Simulation summary

With hybrid DFT (HSE06), we obtain for a configurationally random alloy of SrW₀.₅Cr₀.₅O₄ (space group I4₁/a) a calculated band gap in the presence of spin-orbit coupling of 4.11 eV.

Calculations on the Ni/SiO₂ interface with DFT (r2SCAN) (remark: a learned potential made the glass) yield an effective gate work function φm,eff of 4.53 eV, a work function Φ of the detached electrode of 4.51 eV and an unrelaxed Wad of 0.875 J/m2.

Calculations on TiVTc₂ (space group Fm3̄m) with DFT (r2SCAN) yield a plasma frequency ωp of 6.70 eV, a square root of the mean-square Fermi velocity of 5.83 ×10⁵ m/s and an electrical resistivity times electron MFP of 6.83 ×10⁻¹⁶ Ω m².

Calculations on osmium-189 Mössbauer spectra of NaCa₂OsO₆ (space group P2₁/c) with DFT (r2SCAN) yield an Os Mössbauer isomer shift with respect to the ¹⁸⁹Ir source of -1.97 mm/s.

With hybrid DFT (HSE06), we obtain for Ta₂N₂SO (space group P1̄) a calculated Eg (direct) of 1.472 eV.

With r2SCAN+rVV10, we obtain for Sr₃Ir (space group Cmcm) a number of electrons in occupied 5d states per Ir atom of 8.9 and an Ir 5d-band center vs. EF (occupied states) of -1.69 eV.

With DFT (r2SCAN), we obtain for a small electron polaron in delafossite copper(I) gallium oxide (remark: no self-trapped carrier was found) a stabilisation energy of the self-trapped state of 0.00 eV.

With DFT (r2SCAN), we obtain for Au3NbSe2Te2 (space group Cmm2) (on the lattice of Ag3NbSe2Te2) a softest optical mode frequency at q = 0 (negative if unstable) of 31.00 cm⁻¹, a mean high-frequency relative permittivity of 8.213 and a polarization-averaged long-wavelength refractive index of 2.866.

Calculations on MnFe₈Pd₂Ni (space group Pmm2) (-1.2% strain applied along the [001] axis) with HISS yield an electronic DOS in a window of about ±0.4 eV centered on the Fermi energy of 0.257 states/eV per atom, a spin polarization P close to the Fermi level of -35.38 % and a maximum local spin moment of 3.790 Bohr magnetons.

With DFT (PBEsol), we obtain for rock salt barium monotelluride (space group Fm3̄m) (biaxially strained by +1.5% in the (110) plane) a calculated electronic band gap of 1.41 eV.

Calculations on KLiSe (space group P6̄m2) with DFT (PBEsol) yield a softest optical mode frequency at q = 0 (negative if unstable) of 105.9 cm⁻¹, a mean high-frequency relative permittivity of 3.976, a lattice thermal conductivity at 300 K, averaged over x, y and z of 2.378 W m⁻¹ K⁻¹, a lattice thermal conductivity κ⊥ (normal to c) at 300 K of 2.808 W m⁻¹ K⁻¹, a lattice thermal conductivity in the c direction at 300 K of 1.518 W m⁻¹ K⁻¹ and a lattice thermal conductivity (κxx + κyy + κzz)/3 at 300 K with one isotope per element of 2.467 W m⁻¹ K⁻¹.

With DFT (r2SCAN), we obtain for YOsB₂ (space group Pnma) an Y 4d contribution to N(EF) in states per eV per Y atom of 0.23, an Os 5d contribution to N(EF) in states per eV per Os atom of 0.75 and a B 2p contribution to N(EF) in states per eV per B atom of 0.19.